Within r2SCAN+rVV10, KAgThS₃ in No. 63 is found to have a unit cell volume of 614.4 Å³ and a number of atoms in the cell of 24.

Within PBE+D3(BJ), Mo₃SSe₅ in No. 8 is found to have a cell volume (18 atoms) of 347.6 Å³ and a volume per atom of 19.31 Å³.

Within DFT-r2SCAN, ZrCoC in P-62m is found to have a unit-cell volume of 102.8 Å³ and a number of atoms in the cell of 9.

Ag₃HgCl₆ in No. 14 was studied in r2SCAN+rVV10, where its unit cell volume equals 455.4 Å³ and its number of formula units Z equals 2.

Ta₂NbPt in No. 123 was studied in PET-OMat-S (machine-learned potential), where its unit cell volume (4 atoms) equals 69.64 Å³.

NaAsTeO₆ in No. 150 was studied in r2SCAN+rVV10, where its unit cell volume equals 295.6 Å³ and its number of atoms in the cell equals 27.

Within r2SCAN+rVV10, TiTeSe₄ in No. 74 is found to have a cell volume of 618.0 Å³ and a number of atoms in the cell of 24.

Ca₂PdBN₂ in No. 123 was studied in DFT-r2SCAN, where its unit cell volume (6 atoms) equals 87.54 Å³ and its volume per atom equals 14.59 Å³.

Within DFT-PBEsol, In₆AlPAs₆ in No. 8 is found to have a cell volume of 754.7 Å³, a number of atoms in the cell of 28 and a volume per atom of 26.95 Å³.

Within r2SCAN+U+rVV10, beta-chromium oxide hydroxide in No. 31 is found to have a volume of the conventional unit cell (Z = 2) of 62.00 Å³.

10H-lead diiodide was studied in r2SCAN+rVV10, where its unit cell volume equals 636.8 Å³ and its number of atoms in the cell equals 15.

Ca₂CuO₃ (dicalcium cuprate) in No. 71 was studied in DFT (LDA), where its unit-cell volume (Z = 2) equals 141.8 Å³.

Within DFT-HSE06, BeSiAs₂ in No. 33 is found to have a volume of the conventional unit cell of 301.7 Å³ and a number of atoms in the cell of 16.

Within DFT-HSE06, TiRuAl₂ in No. 216 is found to have a unit-cell volume (16 atoms) of 225.9 Å³ and a volume per atom of 14.12 Å³.

PbAl2SnO6 in R3 was studied in DFT-r2SCAN, where its unit cell volume (hexagonal axes) equals 327.3 Å³, its number of atoms in the cell equals 30 and its volume per atom equals 10.91 Å³.

Within DFT (LDA), Sc₂Si in No. 129 is found to have a conventional cell volume of 114.2 Å³, a number of atoms in the cell of 6 and a volume per atom of 19.03 Å³.

Within PBE+D3(BJ), SnGeSSe₃ in No. 6 is found to have a conventional cell volume of 276.5 Å³ and a number of formula units Z of 2.

Mg₃Zn₂Ga₉ in No. 71 was studied in DFT-r2SCAN, where its cell volume V equals 497.6 Å³ and its number of formula units Z equals 2.

Within DFT-r2SCAN, Sc₉Ti₃N₁₃ in No. 146 is found to have a unit cell volume (hexagonal axes) of 847.5 Å³ and a number of atoms in the cell of 75.

Within r2SCAN+U, CrTi₂O₅ in No. 63 is found to have a cell volume (Z = 4) of 364.8 Å³.

A15 vanadium-gallium was studied in vdW-DF3-opt2, where its conventional cell volume (8 atoms) equals 106.9 Å³.

Within OFR2, MoCo₃ in No. 187 is found to have a cell volume V of 47.04 Å³ and a number of formula units Z of 1.

Within r2SCAN+SOC, WMo₂Si₆ in No. 69 is found to have a unit cell volume of 481.6 Å³ and a number of formula units Z of 4.

Mn₂SiO₄ (manganese(II) orthosilicate) in No. 70 was studied in r2SCAN+U+rVV10, where its volume of the conventional unit cell equals 625.0 Å³ and its number of atoms in the cell equals 56.

Within DFT-r2SCAN, TaPtNi2 in I4/mmm is found to have a unit-cell volume (Z = 2) of 106.3 Å³.

Ag2SiTeSe2 in Imm2 was studied in DFT-PBEsol, where its unit-cell volume equals 310.3 Å³, its number of atoms in the cell equals 12 and its volume per atom equals 25.86 Å³.

Sc₃MgN in No. 221 was studied in DFT-r2SCAN, where its volume of the conventional unit cell equals 91.85 Å³ and its number of atoms in the cell equals 5.

Within SevenNet-0+D3(BJ) (machine-learned potential), HgMg3Se4 in Amm2 is found to have a unit cell volume of 427.7 Å³ and a number of formula units Z of 2.

Cd₂HgZn₂S₅ in No. 160 was studied in GAM, where its unit cell volume (hexagonal axes) equals 740.8 Å³ and its number of formula units Z equals 3.

TaWMo₄CuIr in No. 25 was studied in HISS, where its volume of the conventional unit cell equals 120.7 Å³, its number of formula units Z equals 1 and its volume per atom equals 15.09 Å³.

Within r2SCAN+U, Fr3NiCl5 in P21/m is found to have a volume of the conventional unit cell of 602.8 Å³ and a number of formula units Z of 2.

Within DFT-HSE06, Mg₃CrN₄ in No. 12 is found to have a cell volume V of 368.1 Å³ and a number of atoms in the cell of 32.